Computed values

[r²SCAN] manganese gold germanide MnAuGe [F-43m]: density = 9.47 g/cm^3, crystal binding energy relative to isolated atoms = 3.66 eV atom⁻¹, DOS at the Fermi level = 0.269 per eV per atom
[r2SCAN+rVV10] nickel tantalum hydride NiTa2H12 [P-1]: density = 7.801 g/cm^3, mean nearest-neighbor separation = 1.700 angstrom, unit cell dimension a = 3.730 angstrom, b lattice parameter = 3.947 angstrom, c-axis length = 7.012 angstrom, mean first-shell distance ⟨R⟩ for the H site = 1.704 angstrom